- Ge2 Na3 Np1 Se6 (No. 12): r2SCAN+rVV10 sizes of spin moments (with spin-orbit coupling, Np) 2.82 μB